DFT results

crystal  space group  theory  result
RhPtAl2  C2/m, No. 12  r2SCAN  volume of the unit cell (8 atoms) 114.9 Å³
Sn5GeSi4C2  Cm, No. 8  r2SCAN  volume of the unit cell (24 atoms) 523.5 Å³
CsAgPo  P4/nmm  r2SCAN  volume of the unit cell (6 atoms) 231.5 Å³
MgBe2N2  P-3m1, No. 164  PET-MAD-S 1.6 (machine-learned potential)  volume of the unit cell 37.82 Å³; number of formula units Z 1
CsClF6  R-3m, No. 166  SevenNet-0 (machine-learned potential)  volume of the unit cell (hexagonal axes) 477.2 Å³; number of formula units Z 3
AcAg2BSe4  I222, No. 23  r2SCAN  volume of the unit cell (16 atoms) 368.6 Å³; volume per atom 23.04 Å³
C10H8  P21/c  PBEsol+D3(BJ)  volume of the unit cell (Z = 2) 316.1 Å³; volume per atom 8.781 Å³
HfZrAuCu  Cmm2, No. 35  r²SCAN+rVV10  volume of the unit cell (Z = 2) 145.1 Å³
BaIrAlO6  P312, No. 149  N12  volume of the unit cell 126.6 Å³; number of atoms in the cell 9
ScTaRuFe  F-43m  PBEsol  volume of the unit cell (Z = 4) 237.2 Å³
Ba2CoHgO4  P2/m  PBEsol  volume of the unit cell 179.0 Å³; number of formula units Z 1; volume per atom 22.37 Å³
Y4Rh12Si  Im-3m, No. 229  r2SCAN  volume of the unit cell (Z = 2) 552.5 Å³
YLuO3  P-3m1, No. 164  PBE  volume of the unit cell (10 atoms) 132.1 Å³; volume per atom 13.21 Å³
CaCr2P2O10  Fddd  PBE+U  volume of the unit cell 1343 Å³; number of formula units Z 8
In4AlBi3Sb2  C2, No. 5  PBEsol  volume of the unit cell (Z = 2) 705.7 Å³
Cd4TaNbN6  C2, No. 5  r²SCAN+rVV10  volume of the unit cell 346.7 Å³; number of formula units Z 2
NaGeN  P63mc, No. 186  PBE  volume of the unit cell 87.84 Å³; number of formula units Z 2
RhAl3  P4/nmm, No. 129  rev-vdW-DF2  volume of the unit cell 121.5 Å³; number of atoms in the cell 8; volume per atom 15.19 Å³
ScNi4P3  Pnma, No. 62  r2SCAN  volume of the unit cell 421.1 Å³; number of atoms in the cell 32
CsCu2VSe4  Pma2, No. 28  r2SCAN  volume of the unit cell 477.3 Å³; number of atoms in the cell 16
1T-chromium disulfide  -  LDA  volume of the unit cell 46.00 Å³; number of atoms in the cell 3
YScZr2Sb2  I4mm, No. 107  r2SCAN  volume of the unit cell (Z = 2) 292.1 Å³
PbNi3O6  C2/m, No. 12  r²SCAN+rVV10  volume of the unit cell (Z = 2) 242.0 Å³
NdMo6Se8  R-3, No. 148  PBEsol  volume of the unit cell (hexagonal axes) 902.5 Å³; number of atoms in the cell 45